Task: estimate the r2SCAN result for ScMnRuAl [F-43m].
Answer: energy above hull 2 meV/atom, cohesive energy 4.81 eV/atom and density 6.19 g/cm³

Task: estimate the r2SCAN+rVV10 result for KSnS3 [P-1].
Answer: energy above hull 22 meV/atom, cohesive energy 3.54 eV/atom, density 3.21 g/cm³ and formation energy with spin-orbit coupling -0.816 eV/atom

Task: estimate the r2SCAN result for Np2GdO2Se3 [I4/mmm].
Answer: energy above hull 15 meV/atom, cohesive energy 5.92 eV/atom, density 8.62 g/cm³ and formation energy with spin-orbit coupling -2.644 eV/atom

Task: estimate the r2SCAN+rVV10 result for TmNd2K3Se6 [C2/m] (remark: 4f levels left out).
Answer: energy above hull 6 meV/atom and density 4.91 g/cm³

Task: estimate the r2SCAN+rVV10 result for HgCs2SeBr6 [I4/mmm].
Answer: energy above hull 41 meV/atom, cohesive energy 2.44 eV/atom, density 4.77 g/cm³ and formation energy with spin-orbit coupling -1.051 eV/atom

Task: estimate the r2SCAN result for GaSrS3 [P-1].
Answer: energy above hull 81 meV/atom, cohesive energy 4.08 eV/atom and density 3.51 g/cm³

Q: What does r2SCAN+rVV10 give for PbN2H6Br2 [C2/m]?
A: The energy above hull is 0.0 meV/atom, the cohesive energy is 3.27 eV/atom, the density is 3.65 g/cm³ and the formation energy with spin-orbit coupling is -0.546 eV/atom.

Q: What does r2SCAN+rVV10 give for NpCa2Tl3Se6 [C2/m]?
A: The energy above hull is 47 meV/atom, the cohesive energy is 4.05 eV/atom, the density is 6.77 g/cm³ and the formation energy with spin-orbit coupling is -1.307 eV/atom.